First-principles data

| compound | space group | case | functional | result |
|---|---|---|---|---|
| alpha-hafnium diantimonide (0 1 0) surface | - | 18.7 Å film | DFT (r2SCAN) | electronic density of states near the Fermi level (within about 0.2 eV) 0.471 states/eV per atom |
| Cu5Sn | C2 | - | DFT-PBEsol | electronic density of states near the Fermi level (within about 0.2 eV) 0.287 states/eV per atom |
| AlAs4NSb4 | I-4 | +1% uniaxial strain along [110] | DFT (r2SCAN) | electronic density of states near the Fermi level (within about 0.2 eV) 0.071 states/eV per atom; energy difference ΔE with respect to the unstrained lattice 0.290 meV per atom; applied uniaxial stress (σ > 0 for tension) 0.380 GPa |
| Al6Y2Zr | P6/mmm | - | DFT-PBEsol | electronic density of states near the Fermi level (within about 0.2 eV) 0.326 states/eV per atom; Voigt–Reuss–Hill shear modulus 70.51 GPa; isotropic Young's modulus in the Voigt–Reuss–Hill (VRH) scheme 168.0 GPa; single-crystal elastic constant C11 193.5 GPa; single-crystal elastic constant C12 45.14 GPa; single-crystal elastic constant C13 55.67 GPa |